First-principles data

Crystal, Symmetry, Theory, Remark, Result
ordered Ge0.125Si0.875, "R3, no. 146", CHGNet 0.3.0 (machine-learned potential), -, "unit cell volume (hexagonal axes, 24 atoms) 464.4 Å³"
Ag2LaLuS4, Pc, DFT-r2SCAN, -, unit cell volume (Z = 2) 379.4 Å³
NaZn2BO4, "I-42m, no. 121", DFT-r2SCAN, -, unit cell volume 159.5 Å³; number of formula units Z 2
MgBeSi2P4, I-4, DFT-PBEsol, -, cell volume 297.1 Å³; number of atoms in the cell 16
KPtCu, Imma, r2SCAN+rVV10, -, cell volume 219.8 Å³; number of atoms in the cell 12; volume per atom 18.32 Å³
gadolinium arsenide (GdAs), "Fm-3m, no. 225", BLYP, -, cell volume (8 atoms) 215.8 Å³; volume per atom 26.98 Å³
Sc4RhIn, F-43m, DFT-r2SCAN, -, volume of the conventional unit cell (Z = 16) 2087 Å³
Ca2Ag2USe6, C2/m, r2SCAN+rVV10, -, volume of the conventional unit cell (22 atoms) 586.1 Å³; volume per atom 26.64 Å³
K2Tl3InBr6, "C2, no. 5", DFT-HSE06, -, conventional cell volume 910.4 Å³; number of atoms in the cell 24
PbSnO3, R-3, DFT-PBEsol, -, volume of the conventional unit cell (hexagonal axes) 499.6 Å³; number of atoms in the cell 30
Na2AuBi, "Cmcm, no. 63", DFT-r2SCAN, -, volume of the unit cell 427.8 Å³; number of formula units Z 4; volume per atom 26.74 Å³
rock-salt tantalum carbide, "Fm-3m, no. 225", r2SCAN+rVV10, -, cell volume V 88.87 Å³; number of formula units Z 4; volume per atom 11.11 Å³
Na2PbI4, "Cmmm, no. 65", DFT-r2SCAN, -, unit cell volume 545.1 Å³; number of formula units Z 2; volume per atom 38.93 Å³
CuAu-I-type platinum manganese, -, optB86b-vdW, -, unit cell volume 28.62 Å³; number of atoms in the cell 2
Sr2PdGa10, "I4/mmm, no. 139", DFT-PBEsol, -, unit cell volume 509.5 Å³; number of formula units Z 2
MoMn3Si2C2, "P3m1, no. 156", DFT-r2SCAN, -, volume of the conventional unit cell (8 atoms) 89.36 Å³; volume per atom 11.17 Å³
Fe2RuPdP4, "Pm, no. 6", r2SCAN+rVV10, -, unit cell volume (Z = 1) 100.5 Å³; volume per atom 12.56 Å³
KHfS2, R-3m, DFT-PBEsol, doubtful: two programs disagree under PBEsol, "cell volume (hexagonal axes, 12 atoms) 254.8 Å³"
ordered In0.9375Ga0.0625N, "P-42m, no. 111", r2SCAN+rVV10, -, conventional cell volume 486.7 Å³; number of atoms in the cell 32
Bi8S3, "R-3m, no. 166", r2SCAN+rVV10, -, "conventional cell volume (hexagonal axes, 33 atoms) 1016 Å³"
LaYSc2O6, I-42m, DFT-PBEsol, -, cell volume (Z = 2) 251.1 Å³
MgGe(BO3)2, "R-3, no. 148", DFT-PBE, -, unit cell volume (hexagonal axes) 271.2 Å³; number of formula units Z 3
In2PbFeCl6, "R-3, no. 148", DFT-PBEsol, -, "volume of the conventional unit cell (hexagonal axes, 30 atoms) 808.8 Å³"
chromium niobate (CrNbO4), "Pbcn, no. 60", r2SCAN+U, -, volume of the conventional unit cell 254.4 Å³; number of atoms in the cell 24
Zr2V4TaMoGe4, I4mm, DFT-HSE06, -, unit cell volume (Z = 2) 374.2 Å³; volume per atom 15.59 Å³
Na2La2SbCl5, "I4/mmm, no. 139", r2SCAN+D3(BJ), -, unit cell volume 675.0 Å³; number of atoms in the cell 20
TlMnScS3, Cmcm, DFT-r2SCAN, -, unit cell volume 549.8 Å³; number of atoms in the cell 24; volume per atom 22.91 Å³
K2MoO4, Fd-3m, DFT-PBE, -, conventional cell volume 1019 Å³; number of formula units Z 8
α-CTa2, -, DFT-PBEsol, -, unit-cell volume (Z = 1) 40.89 Å³
SnGe, R-3m, PET-MAD-S 1.6 (machine-learned potential), -, unit cell volume (hexagonal axes) 353.5 Å³; number of formula units Z 6
CuCd, Pm-3m, DFT-PBEsol, -, unit cell volume 30.68 Å³; number of atoms in the cell 2
HfTa2Fe, "P4/mmm, no. 123", SevenNet-l3i5 (machine-learned potential), -, volume of the unit cell (Z = 1) 69.58 Å³